Calculated properties

* monoclinic SnPuK$_{2}$Br$_{8}$ [P2/m]: r2SCAN+U E$_{hull}$ 97 meV per atom, theoretical density 3.95 g/cc